{"formula": "SnZrS2Te2", "sg": "Cm", "xc": "r2SCAN+D3(BJ)", "enthalpy of formation [eV atom⁻¹]": -0.86}
{"formula": "Ca5Pt2Sn", "sg": "I4/mcm", "xc": "SevenNet-l3i5 (machine-learned potential)", "enthalpy of formation [eV atom⁻¹]": -0.84}
{"formula": "Al2Si2O7", "sg": "C2/m", "expt.": "Al2Si2O7 (metakaolinite): formation enthalpy -792.7 kcal/mol (298 K)", "xc": "r²SCAN", "enthalpy of formation [eV atom⁻¹]": -3.08}
{"formula": "MgTiZn2 intermetallic", "sg": "P4/mmm", "xc": "r²SCAN", "enthalpy of formation [eV atom⁻¹]": -0.16}
{"formula": "LaSe2O6", "sg": "P21/c", "xc": "r²SCAN", "enthalpy of formation [eV atom⁻¹]": -1.63}
{"formula": "Cd3Zn2S3Se2", "sg": "Imm2", "xc": "GGA-PBEsol", "enthalpy of formation [eV atom⁻¹]": -0.64}
{"formula": "barium copper rhodium fluoride (Ba2Cu3RhF12)", "sg": "R-3m", "xc": "r2SCAN+U", "enthalpy of formation [eV atom⁻¹]": -2.52}
{"formula": "Ca2HfO4", "sg": "Pbam", "xc": "r²SCAN", "enthalpy of formation [eV atom⁻¹]": -3.55}